Computed values

GaNi15Ti4 (P4/mmm, #123) / r²SCAN / mean Bader charge (Ti) 1.46 e / mean Bader charge (Ni) -0.42 e / mean Bader charge (Ga) 0.45 e